[r2SCAN+rVV10] UBa2Li3S6 in C2/m: energy above hull = 65 meV/atom, cohesive energy = 4.66 eV/atom, density = 4.10 g/cm³, formation energy with spin-orbit coupling = -1.853 eV/atom
[DFT (r2SCAN)] HgAg2SiO4 in Fmm2: energy above hull = 81 meV/atom, cohesive energy = 4.00 eV/atom, density = 7.34 g/cm³, formation energy with spin-orbit coupling = -1.218 eV/atom
[DFT (r2SCAN)] Ba7Nb(BO3)6 in R-3: energy above hull = 9 meV/atom, cohesive energy = 6.40 eV/atom, density = 4.89 g/cm³
[DFT (r2SCAN)] KF in Pm-3m: energy above hull = 57 meV/atom, cohesive energy = 3.74 eV/atom, density = 3.00 g/cm³; vs expt.: KF (Fm-3m): cohesive energy = 175.8 kcal/mol; KF (cubic, Fm-3m): density = 2.48 g/cm³ (298 K)
[DFT (r2SCAN)] spinel MgIn2O4 in Fd-3m: energy above hull = 39 meV/atom, cohesive energy = 4.69 eV/atom, density = 5.90 g/cm³
[DFT (r2SCAN)] ReLi3H8 in I-42m: energy above hull = 19 meV/atom, cohesive energy = 2.90 eV/atom, density = 3.90 g/cm³, formation energy with spin-orbit coupling = -0.308 eV/atom
[r2SCAN+rVV10] Hg3Br5F in P-1: energy above hull = 49 meV/atom, cohesive energy = 1.85 eV/atom, density = 6.37 g/cm³, formation energy with spin-orbit coupling = -0.673 eV/atom
[r2SCAN+rVV10] PuTlBr4 in C2/m: energy above hull = 75 meV/atom, cohesive energy = 3.56 eV/atom, density = 5.94 g/cm³, formation energy with spin-orbit coupling = -1.513 eV/atom
[r2SCAN+rVV10] ErCaRbBr6 in P-31c (remark: 4f levels left out): energy above hull = 11 meV/atom, density = 3.86 g/cm³
[DFT (r2SCAN)] Co7Lu2 in R-3m: energy above hull = 22 meV/atom, cohesive energy = 4.78 eV/atom, density = 10.18 g/cm³
[r2SCAN+U] CuCd2As2O8 in P-1: energy above hull = 0.0 meV/atom, density = 5.31 g/cm³
[r2SCAN+U] PuLiNa2Cl6 in R3: energy above hull = 30 meV/atom, density = 3.34 g/cm³
[DFT (r2SCAN)] VTiRbS4 in Cm: energy above hull = 17 meV/atom, cohesive energy = 4.59 eV/atom, density = 3.12 g/cm³
[r2SCAN+rVV10] Sn2BiCsBr8 in P-1: energy above hull = 73 meV/atom, cohesive energy = 2.83 eV/atom, density = 4.62 g/cm³, formation energy with spin-orbit coupling = -0.953 eV/atom
[DFT (r2SCAN)] LuB12H12 in C2/c: energy above hull = 0.0 meV/atom, cohesive energy = 4.53 eV/atom, density = 2.11 g/cm³
[DFT (r2SCAN)] GaRhMnTi in I-4m2: energy above hull = 28 meV/atom, cohesive energy = 4.64 eV/atom, density = 8.00 g/cm³
[r2SCAN+rVV10] Rb3VS4 in Pnma: energy above hull = 0.0 meV/atom, cohesive energy = 3.87 eV/atom, density = 3.04 g/cm³
[r2SCAN+rVV10] TiSrTl2S4 in Pmn21: energy above hull = 87 meV/atom, cohesive energy = 4.28 eV/atom, density = 4.78 g/cm³, formation energy with spin-orbit coupling = -1.257 eV/atom
[DFT (r2SCAN)] TiSn2O6 in P42/mnm: energy above hull = 33 meV/atom, cohesive energy = 5.46 eV/atom, density = 6.10 g/cm³, formation energy with spin-orbit coupling = -2.317 eV/atom
[r2SCAN+U] FeZnRb4Cs2O5 in Cm: energy above hull = 0.0 meV/atom, density = 4.47 g/cm³
[r2SCAN+rVV10] C6H12N6O9Pb in P-1: energy above hull = 342 meV/atom, cohesive energy = 4.37 eV/atom, density = 2.63 g/cm³, formation energy with spin-orbit coupling = -0.480 eV/atom
[DFT (r2SCAN)] ordered TaPtGa0.5Al0.5 in Pm: energy above hull = 12 meV/atom, cohesive energy = 6.35 eV/atom, density = 12.88 g/cm³, formation energy with spin-orbit coupling = -0.753 eV/atom
[r2SCAN+U] NpCuSr2O6 in C2/m: energy above hull = 29 meV/atom, density = 6.88 g/cm³, formation energy with spin-orbit coupling = -2.864 eV/atom
[r2SCAN+U] PuLiRb2F6 in Fm-3m: energy above hull = 68 meV/atom, density = 5.41 g/cm³